Within r2SCAN meta-GGA, MgAgSn2 [P4/mmm] is found to have an Ag 4d orbital occupancy per atom of 9.8, an E$_F$-referenced center of mass of the occupied Ag 4d partial DOS of -5.16 eV, a Sn 5s orbital occupancy per atom of 1.7, an E$_F$-referenced center of mass of the occupied Sn 5s partial DOS of -7.07 eV, a Sn 5p orbital occupancy per atom of 3.0 and an E$_F$-referenced center of mass of the occupied Sn 5p partial DOS of -3.29 eV. Within r2SCAN+U shifted to the HSE06 gap, Li2CoCrO4 [P2/m] is found to have an energy at which direct absorption first reaches 1 per micrometre of 3.86 eV, a theoretical excess of the optical onset over the energy gap of 0.20 eV, an energy at which direct absorption first reaches 10 per micrometre of 4.01 eV, a direct absorption coefficient at 589 nm of 0.00 per μm and a η$_{max}$ of an ideal 0.5 μm thick solar cell (direct transitions only) of 0.2 %. TaNbNiRh [P4mm, No. 99] was studied in r2SCAN meta-GGA (remark: metallic, and in good metals electrons carry most of the heat), where its ratio of bulk modulus to shear modulus equals 2.90, its longitudinal sound velocity equals 5.21 km s⁻¹, its shear wave velocity equals 2.53 km s⁻¹, its average sound speed v$_{avg}$ equals 2.84 km s⁻¹, its Debye temperature equals 342 K and its minimum lattice thermal conductivity equals 0.93 W/mK. Within r2SCAN+rVV10, PdSe$_2$Cl$_2$ [C2/m, No. 12] is found to have a hole effective mass along the b axis of 0.17 m_0, a hole mass 2° off the c-axis of 0.53 m_0 and a hole effective mass m$_h$* at 2° from the (100) normal of 1.8 m_0. Within isotropic Eliashberg theory in r2SCAN, Cs$_2$Ag [P2$_1$/m, No. 11] (spin-orbit: if heavy) is found to have a r2SCAN-based isotropic Migdal–Eliashberg critical temperature corrected for spin-orbit interaction where applicable of 0.0 K. Ge(100) [Fd$\bar{3}$m] covered by BeO(11$\bar{2}$0) [P6$_3$mc] was studied in r2SCAN+rVV10, where its work of separation equals 0.425 J m⁻², its shortest interatomic distance across the interface equals 2.25 Å and its interfacial dipole equals -0.505 eV. Within r2SCAN+rVV10, C$_{11}$H$_{13}$NO [P2$_1$, No. 4] is found to have a theoretical band gap of 3.94 eV. Within r2SCAN+U, Y$_2$MgMnO$_6$ [C2/m, No. 12] is found to have a distance to the convex hull of 49 meV atom⁻¹ and a crystal density of 5.38 g/cm^3. Within r2SCAN meta-GGA, WTi$_3$Si$_4$ [Pmm2, No. 25] is found to have a heat of formation of -0.36 eV atom⁻¹. Sr$_2$AuZn$_5$ [P2$_1$/m, No. 11] was studied in r2SCAN meta-GGA, where its density of states N(E) averaged over approximately E$_F$ ± 0.4 eV equals 0.484 states/eV per atom. Within r2SCAN meta-GGA, MgRu2Sn [Fm-3m] is found to have a CIELAB lightness of 70, a CIELAB a* of -8, a CIELAB yellow-blue coordinate b* of -5 and a C* value in CIELAB color space of 9. Within r2SCAN meta-GGA, Cu$_8$Al$_2$Ge [C2/m, No. 12] is found to have a Cu–Al nearest-neighbor distance of 2.50 Å, a shortest Cu–Cu distance of 2.53 Å and a Cu–Ge nearest-neighbor distance of 2.54 Å. Within r2SCAN+rVV10, the silver aluminum telluride (110) [I-42d]/barium hexafluorostannate (01-12) [R-3] interface is found to have a work of separation of 0.44 J m⁻², a shortest interatomic distance across the interface of 1.78 Å and an interfacial dipole of 0.00 eV. Within HSE06 hybrid DFT, the CuAlSe$_2$(110) [I$\bar{4}$2d]/AlAs(110) [F$\bar{4}$3m] interface is found to have a valence band offset of CuAlSe$_2$ with respect to AlAs of -0.21 eV. Within r2SCAN meta-GGA, HgZnP$_2$O$_7$ [C2, No. 5] is found to have an energy spacing of the two uppermost valence bands of 0.66 eV. Within r2SCAN+U, wilhelmkleinite (ZnFe$_2$(AsO$_4$)$_2$(OH)$_2$) is found to have an average Bader volume of Zn of 9.0 Å^3, an average Bader volume of Fe of 7.7 Å^3, an average Bader volume of H of 1.9 Å^3, an average Bader volume of As of 7.6 Å^3 and an average Bader volume of O of 14.4 Å^3.